{"compound": "1T-tantalum(IV) sulfide", "method": "r2SCAN+rVV10", "highest mode slope [cm-1/GPa]": 5.0, "highest mode Gruneisen parameter": 0.49, "least Gruneisen parameter of modes from 50 cm-1": 0.27, "bulk modulus [GPa]": 38}
{"compound": "ErCo(CN)6", "space_group": "P63/mmc", "method": "DFT (r2SCAN)", "rms displacement at 298 K (Er, c) [Å]": 0.083, "rms displacement at 298 K (Er, perpendicular to c) [Å]": 0.085, "rms displacement at 298 K (Co, c) [Å]": 0.080, "rms displacement at 298 K (Co, perpendicular to c) [Å]": 0.088, "rms displacement at 298 K (C, c) [Å]": 0.111, "rms displacement at 298 K (C, perpendicular to c) [Å]": 0.126}
{"compound": "monoclinic SbO2F", "space_group": "Cc", "system": "point defect C_O, Wyckoff site 4a, x = 0.24, y = 0.38, z = 0.26", "method": "r2SCAN with HSE06 band edges", "remark": "further charges may be stable", "transition level above valence band (-1/-2) [eV]": 2.88, "transition level below conduction band (-1/-2) [eV]": 0.36}
{"compound": "monoclinic Mo2S2SeTe", "space_group": "Cm", "system": "two-dimensional crystal, thickness of 2 layers", "method": "rev-vdW-DF2", "hole mass (harmonic mean over directions) [m_e]": 2.406}
{"compound": "monoclinic Zn2RuLa8", "space_group": "C2/m", "method": "DFT (r2SCAN)", "bulk modulus [GPa]": 30}
{"compound": "trigonal Al2CrNb3C2", "space_group": "P3m1", "system": "point defect Zn_Al (15-fold site), 1 of 8 replaced", "method": "r2SCAN+SOC", "substitution energy [eV]": 0.6}
{"compound": "tetragonal Co2GdGe2", "space_group": "I4/mmm", "method": "DFT (r2SCAN)", "log moment slope with log volume": 0.10, "hydrostatic bulk modulus [GPa]": 135}
{"compound": "tetragonal ZnLaPO(1 0 1) slab", "space_group": "P4/nmm", "system": "La-terminated, with ZnO beneath, from the bulk band edges", "method": "hybrid DFT (HSE06)", "surface ionization energy [eV]": 3.1}
{"compound": "orthorhombic TeF4 (tellurium tetrafluoride)", "space_group": "P212121", "method": "r2SCAN+rVV10", "computed least direct gap [eV]": 4.96, "computed band gap with spin-orbit coupling [eV]": 4.80}
{"compound": "orthorhombic NiNbB3", "space_group": "Cmcm", "method": "DFT (r2SCAN)", "unscreened plasma energy of free electrons [eV]": 3.87, "least unscreened plasma energy over polarisations [eV]": 3.49, "lowest plasmon [eV]": 23.51, "sunlight absorbed by an opaque piece [%]": 42, "daylight through a 10 nm film [%]": 19, "width of hyperbolic range [eV]": 0.00}
{"compound": "monoclinic AgY4Te2Se", "space_group": "P2/m", "method": "r2SCAN+rVV10", "bulk modulus [GPa]": 67}
{"compound": "SrCaSi", "space_group": "Pnma", "system": "Sr on Ca's site, in the growth that favours it most", "method": "r2SCAN with HSE06 band edges", "formation energy with Fermi level in mid gap [eV]": 0.06}
{"compound": "orthorhombic Au2Ag8Pt", "space_group": "Immm", "method": "DFT (r2SCAN)", "states at the Fermi level per eV per atom of its element (Pt 5d)": 0.34, "states at the Fermi level per eV per atom of its element (Ag 4d)": 0.049, "states at the Fermi level per eV per atom of its element (Au 5d)": 0.055}
{"compound": "hexagonal Ni3Ti", "space_group": "P63/mmc", "method": "DFT (r2SCAN)", "states at the Fermi level per eV per atom of its element (Ti 3d)": 0.16, "states at the Fermi level per eV per atom of its element (Ni 3d)": 0.23}
{"compound": "LiBa2B5O10", "space_group": "P21/m", "method": "DFT (r2SCAN)", "elastic constant (C11) [GPa]": 193, "elastic constant (C12) [GPa]": 50.6, "elastic constant (C13) [GPa]": 38.4, "elastic constant (C22) [GPa]": 93.4, "elastic constant (C23) [GPa]": 59.1, "elastic constant (C33) [GPa]": 131}
{"compound": "orthorhombic Co2Ca2BSi", "space_group": "Immm", "system": "(100) in-plane biaxial strain of -3%, no out-of-plane cell relaxation", "method": "PET-OMAD-S (machine-learned potential)", "remark": "without LO-TO splitting", "top optical phonon [cm⁻¹]": 900}
{"compound": "HgMg3STe3", "space_group": "R3m", "method": "hybrid DFT (HSE06)", "computed band gap [eV]": 1.3}
{"compound": "monoclinic ScYLa2Se6", "space_group": "P21/c", "method": "r2SCAN+rVV10", "elastic constant (C11) [GPa]": 80.8, "elastic constant (C12) [GPa]": 52.2, "elastic constant (C13) [GPa]": 39.6, "elastic constant (C22) [GPa]": 133, "elastic constant (C23) [GPa]": 47.3, "elastic constant (C33) [GPa]": 99.5}
{"compound": "monoclinic Nb7O17", "space_group": "C2/c", "method": "DFT (r2SCAN)", "density [g/cm³]": 5.29, "energy above competing phases [meV/atom]": 15, "cohesive energy [eV/atom]": 6.76, "states at Fermi level [per eV per atom]": 0.17}
{"compound": "orthorhombic SnGa2In", "space_group": "Pmmn", "method": "DFT (r2SCAN)", "states at Fermi level with spin-orbit coupling [per eV per atom]": 0.44}
{"compound": "2H-copper indium oxide", "system": "point defect F_O, at the defect's most favorable μ limit", "method": "r2SCAN with HSE06 band edges", "formation energy with Fermi level in mid gap [eV]": 1.15}
{"compound": "rhombohedral ZnTiF6 (zinc hexafluorotitanate)", "space_group": "R-3", "system": "point defect V_Zn, at the defect's most favorable μ limit", "method": "r2SCAN with HSE06 band edges", "formation energy with Fermi level at valence band top (charge 0) [eV]": 4.26, "formation energy with Fermi level at valence band top (charge -1) [eV]": 5.03, "formation energy with Fermi level at valence band top (charge -2) [eV]": 7.31}
{"compound": "monoclinic BiSbTe2O7", "space_group": "C2", "method": "DFT (r2SCAN)", "remark": "doubtful: two programs disagree under PBEsol", "mean electron mass [electron masses]": 0.77}
{"compound": "tetragonal Al3Fe4V", "space_group": "P4/mmm", "method": "DFT (r2SCAN)", "states at the Fermi level [per eV per atom]": 0.43}